Calculated properties

At the r2SCAN+rVV10 level, the potassium sodium silver chloride KNaAgCl₃ (P2₁/m) shows a formation energy per atom of -1.66 eV atom⁻¹.

At the HSE06 (on a learned potential's structures, which DFT didn't relax again where its forces were small, with any size correction from that potential's own relaxations, and in HSE06's lattice) level, the zinc gallium oxide ZnGa₂O₄ (Imma) shows a HSE06 diffusion barrier for interstitial copper along the most favourable path of 0.383 eV.

According to HSE06 + SOC, hole carriers in ordered In₀.₅Al₀.₅Sb (I4̄2d) has a maximum PF/τ at 900 K with a Seebeck coefficient of at least 100 μV/K in magnitude of 29 ×10¹⁰ W/(m K² s).

At the DFT (r2SCAN) level, Ca6ZnAl (C2/m) shows a lattice constant a of 7.543 Å, a lattice constant b of 7.543 Å and a unit cell dimension c of 10.24 Å.

According to DFT (r2SCAN), intermetallic YCo₄ (I4/mmm) has a magnetization of 1.04 T and a DOS spin polarization at EF of -50 %.

According to HSEsol, B2 Ga1 In1 P3 Sb1 (Cm) has a volume of 17.8 Å3/atom.

At the DFT (r2SCAN) level, Li6Sr3Nb2O11 (Pmma) shows a bulk modulus B0 of 101 GPa.

According to DFT (r2SCAN), Sr3MgAl8 (R3m) (remark: metallic, and in good metals electrons carry most of the heat) has a B/G of 2.33, a longitudinal acoustic velocity of 5.23 km s⁻¹, a sound velocity vT (shear mode) of 2.73 km s⁻¹, an average sound velocity of 3.06 km s⁻¹, a ΘD of 323 K and a minimum lattice thermal conductivity κ_min of 0.75 W/mK.

At the DFT (r2SCAN) level, C15 TaV₂ (Fd3̄m) (under biaxial strain of -0.8% in the (111) plane) (remark: without LO-TO splitting) shows a highest Γ-point phonon frequency of 361 cm^-1.

At the DFT (r2SCAN) level, the thallium copper plutonium oxide TlCuPu₂O₈ (Cmmm) shows a volume of 13.3 Å3/atom.

At the DFT (r2SCAN) level, LaNpO4(OH)2 (P-1) shows a Bader partial charge averaged over La sites of 2.30 e, a Bader partial charge averaged over Np sites of 2.97 e, a Bader partial charge averaged over O sites of -1.08 e and a Bader partial charge averaged over H sites of 0.60 e.

At the hybrid DFT (HSE06) level, a (0 0 1)-oriented surface of copper gallium aluminum telluride CuGa₄AlTe₈ (P4̄2m) (outermost layer half a plane of Cu, subsurface 2 Te, from the bulk band edges) shows a CBM depth below vacuum of 4.32 eV.

According to r2SCAN + SOC, K2Se2 (P-62m) (remark: The undoped crystal's own electrons and holes change the coefficient by 10 μV/K or more up to 10¹⁹ per cm³ at 900 K, and the second set's often at heavier doping and lower temperature too. Those values, of which some even have their sign reversed, hang on the gap, and on giving electrons and holes the same relaxation time. r2SCAN usually makes a gap too narrow. HSE06 gives these bands a gap of 1.54 eV) has an electrical conductivity per relaxation time σ/τ of the undoped material at 600 K of 0.0015 ×10¹⁸ per Ω m s and an electrical conductivity per relaxation time σ/τ of the undoped material at 900 K of 0.059 ×10¹⁸ per Ω m s.

At the DFT (r2SCAN) level, NaZn13-type BaCu₁₃ shows a vibrational Helmholtz free energy at 50 K of 28 meV per atom, a vibrational Helmholtz free energy at 100 K of 25 meV per atom, a vibrational Helmholtz free energy at 200 K of 5 meV per atom, a vibrational Helmholtz free energy at 298 K of -25 meV per atom, a vibrational Helmholtz free energy at 600 K of -162 meV per atom and a vibrational Helmholtz free energy at 1000 K of -403 meV per atom.

According to r2SCAN with spin-orbit coupling, self-consistent, intermetallic Zr₂MnFe₃ (R3̄m) has a MCA constant K from self-consistent r2SCAN calculations of 0.51 MJ/m³ and a self-consistent r2SCAN magnetic anisotropy energy per magnetic atom of 0.0726 meV.

According to DFT (r2SCAN), C1 Ga2 N1 Ti4 (P3̄m1) has a plasma frequency of 3.24 eV, a square root of the mean-square Fermi velocity of 3.36 ×10⁵ m/s, a product of resistivity and mean free path of 18.4 ×10⁻¹⁶ Ω m², an ωp,min of 2.67 eV, a Drude plasma energy (maximum over directions) of 3.49 eV and a resistivity × MFP along the best axis of 15.9 ×10⁻¹⁶ Ω m².

At the hybrid DFT (HSE06) level, the silver magnesium fluoride AgMg₂F₅ (Cmmm) shows a formation energy per atom of -3.00 eV atom⁻¹.

According to DFT (r2SCAN), GdSc(BO3)2 (R-3) has a calculated smallest direct band-gap energy Eg,dir of 4.75 eV.

According to DFT (r2SCAN), the strontium iron platinum oxide Sr₄FePtO₈ (Cmmm) has a degree of elongation of the equilibrium particle shape of 1.044, a flatness of the crystal's equilibrium form of 1.35, a surface area fraction of the dominant form on the equilibrium crystal shape of 41 %, a surface energy weighted by Wulff facet area fractions of 0.93 J m⁻² and a nanoparticle formation energy (size 5 nm) of -2.206 eV atom⁻¹.

At the DFT (r2SCAN) level, intermetallic CrPd₃ (I4/mmm) shows a plasma frequency of 3.75 eV, a square root of the mean-square Fermi velocity of 2.52 ×10⁵ m/s, a product of resistivity and mean free path of 10.1 ×10⁻¹⁶ Ω m², an ωp,min of 3.49 eV, a Drude plasma energy (maximum over directions) of 3.88 eV and a resistivity × MFP along the best axis of 9.38 ×10⁻¹⁶ Ω m².

According to r2SCAN+rVV10 with HSE06 band edges, C2/c Lu2SiO5(10-1) on I41/amd HfSiO4(100) has a valence band offset of the film with respect to the substrate of 0.672 eV and a conduction band offset of the film with respect to the substrate of -0.101 eV.

At the r2SCAN+U level, Ba2Ca2Cu3HgO8 (P4/mmm) shows an energy above the hull (EAH) of 5 meV per atom, a mass density of 6.09 g/cc and a formation enthalpy with spin-orbit coupling of -1.977 eV atom⁻¹.

At the G0W0@r2SCAN, before the exciton level, Mg2GeS4 (Pnma) shows a calculated G₀W₀ quasiparticle gap (excitonic effects neglected) of 4.24 eV.

At the PET-MAD-S 1.6 (machine-learned potential) level, ordered Al₀.₈Ga₀.₂Sb₀.₈As₀.₂ (Imm2) shows a volume of 28.0 Å3/atom.

At the DFT (r2SCAN) level, the magnesium manganese vanadium sulfide MgMnVS₄ (Imm2) shows a Mg phonon band center of 256 cm^-1, a Mn phonon band center of 188 cm^-1, a V phonon band center of 206 cm^-1 and a S phonon band center of 232 cm^-1.

According to r2SCAN+rVV10, a PdCoO₂(011̄2)/Zn₂SnO₄(100) [spinel (110)] stack has a shortest film–substrate distance of 1.86 Å and an interface dipole of -0.04 eV.

According to HSEsol, Ir2PtAl4 (R-3m) has a DOS within ~0.2 eV of EF of 0.189 states/eV per atom.

At the hybrid DFT (HSE06) level, the francium potassium thallium chloride FrKTl₂Cl₈ (I4̄) shows a calculated smallest direct band-gap energy Eg,dir of 3.77 eV, a calculated fundamental gap including spin–orbit effects of 3.70 eV and a calculated SOC-corrected minimum direct gap of 3.70 eV.

At the DFT (r2SCAN) level, the (001) surface of Mg2B24C (P-4n2) (ending in half a plane of B over 10 B, from the bulk band edges) shows a CBM depth below vacuum of 3.23 eV.

At the r2SCAN+rVV10 level, NbICl3 (Immm) shows an effective mass of holes in the a direction of 4.2 m₀.

At the r2SCAN+SOC level, the (100) surface of BaMgAg (P4/nmm) (4.7 Å film) shows an electron work function of 2.19 eV.

At the DFT (r2SCAN) level, Pr2InGe2 (P4/mbm) shows a reflectance (λ = 450 nm) of 53 %, a reflectance (λ = 550 nm) of 53 %, a reflectance (λ = 633 nm) of 57 % and a reflectance (λ = 650 nm) of 57 %.